Calculated properties

Formula	Symmetry	Method	Electric field gradient Vzz at Ga [×10²¹ V/m²]	Quadrupole asymmetry parameter for gallium	Magnitude of CQ(Ga) [MHz]	Highest zero-field quadrupole resonance frequency of the Ga nuclei [MHz]
Sc5Zn4Ga	P4/mmm	r²SCAN	-2.89	0.00	12.0	5.99